DFT results

formula	symmetry	method	remark	result
tetragonal HfTaC2	P4/mmm, #123	DFT (PBEsol)	-	unit cell volume 46.05 Å³; number of formula units Z 1
hexagonal RbBeAs	P-6m2, #187	DFT-LDA	-	unit cell volume 68.59 Å³; number of atoms in the cell 3; volume per atom 22.86 Å³
rhombohedral Sc2AsO	R-3m, #166	DFT-LDA	-	cell volume V (hexagonal axes) 174.6 Å³; number of formula units Z 3
tetragonal ScPd2Zn	P4/mmm, #123	r2SCAN meta-GGA	-	unit cell volume 62.91 Å³; number of formula units Z 1
CuPt-ordered InGaP2	R3m, #160	HSE06 hybrid DFT	-	volume of the conventional unit cell (hexagonal axes) 276.0 Å³; number of formula units Z 3
triclinic Hf3Se2S3Te	P1, #1	rev-vdW-DF2	-	cell volume V (Z = 1) 225.2 Å³; volume per atom 25.02 Å³
Ba2BiTaO6	Pmm2	PET-MAD-S 1.6 (machine-learned potential)	doubtful: it relaxed to a cell whose proportions differ from the given one's by over 8%	unit cell volume 176.1 Å³; number of atoms in the cell 10
tetragonal VRuBe2	I4/mmm, #139	r2SCAN meta-GGA	-	conventional cell volume 87.20 Å³; number of formula units Z 2; volume per atom 10.90 Å³
defect chalcopyrite CdAl2Se4	I-4	r2SCAN meta-GGA	-	unit cell volume 364.6 Å³; number of formula units Z 2
rock-salt HfC	Fm-3m	SevenNet-l3i5 (machine-learned potential)	-	cell volume 100.6 Å³; number of formula units Z 4
orthorhombic TiIrO4	Cmmm, #65	DFT (PBE)	-	unit cell volume 130.6 Å³; number of formula units Z 2
tetragonal Lu2Ni4InSi3	P-4m2, #115	DFT (PBEsol)	-	volume of the conventional unit cell (10 atoms) 150.6 Å³; volume per atom 15.06 Å³
rhombohedral Mg3Co6IrZnP6	R-3m, #166	r2SCAN meta-GGA	-	unit-cell volume (hexagonal axes, Z = 3) 623.2 Å³; volume per atom 12.22 Å³
tetragonal niobium(IV) fluoride	I4/mmm, #139	r2SCAN+rVV10	-	unit-cell volume (Z = 2) 130.9 Å³
orthorhombic CdHgZnTe3	Imm2, #44	Stillinger-Weber (force field)	-	unit cell volume 382.8 Å³; number of formula units Z 2
FeSi4P4	P1	r2SCAN+rVV10	-	cell volume V 142.1 Å³; number of formula units Z 1
GdNiCu2	R-3m	DFT (PBE)	-	volume of the unit cell (hexagonal axes) 563.8 Å³; number of atoms in the cell 36; volume per atom 15.66 Å³
Ba4AsSe2F	P2/m	HSE06 hybrid DFT	-	unit-cell volume 276.8 Å³; number of formula units Z 1; volume per atom 34.60 Å³
Cs2HF	R-3m	r2SCAN+rVV10	-	cell volume V (hexagonal axes) 340.8 Å³; number of atoms in the cell 12; volume per atom 28.40 Å³
hexagonal TaPd3	P63/mmc, #194	r2SCAN meta-GGA	-	volume of the unit cell (Z = 2) 121.7 Å³
B33 ZrNi	Cmcm, #63	vdW-DF3-opt2	-	volume of the conventional unit cell (Z = 4) 131.4 Å³
tetragonal Pb2SSe	P4/nmm, #129	DFT-LDA	-	cell volume 214.3 Å³; number of formula units Z 2; volume per atom 26.79 Å³
monoclinic MgSnP2O7	P21/c, #14	r2SCAN meta-GGA	-	unit-cell volume (44 atoms) 574.6 Å³; volume per atom 13.06 Å³
monoclinic EuTcH8	C2/m, #12	r2SCAN meta-GGA	-	unit-cell volume (40 atoms) 336.8 Å³; volume per atom 8.420 Å³
orthorhombic PdNi6AgIn4	Pmm2, #25	DFT (PBE)	-	unit cell volume (12 atoms) 203.8 Å³; volume per atom 16.98 Å³
trigonal ordered MoTiS1.5Te2.5	P3m1, #156	r2SCAN+rVV10	-	unit cell volume (12 atoms) 280.4 Å³
tetragonal Cd5STe4	I-4, #82	PET-OMAD-S (machine-learned potential)	-	cell volume 641.8 Å³; number of formula units Z 2
orthorhombic Ca4Fe6WO16	Fmm2, #42	PBE+U	-	unit cell volume (108 atoms) 1898 Å³
tetragonal V5Al	P4/mmm, #123	PET-OMat-S (machine-learned potential)	-	unit cell volume 83.10 Å³; number of formula units Z 1
trigonal AgLuTe2	P-3m1, #164	PET-MAD-S 1.6 (machine-learned potential)	-	unit cell volume (Z = 1) 111.6 Å³; volume per atom 27.91 Å³
chalcopyrite magnesium silicon diphosphide	-	PET-MAD-S 1.6 (machine-learned potential)	-	cell volume V (Z = 4) 335.6 Å³
cubic PbGe	F-43m, #216	DFT (PBEsol)	-	unit cell volume 251.5 Å³; number of formula units Z 4